r2SCAN predicts that V4Cr3Al in #123 has a reflectance at 450 nm of 60 %, a reflectance at 550 nm of 56 %, a reflectance at 633 nm of 54 % and a reflectance at 650 nm of 53 %.
r2SCAN gives SrAu4Cd2 in I4/mmm a compression modulus of 87 GPa.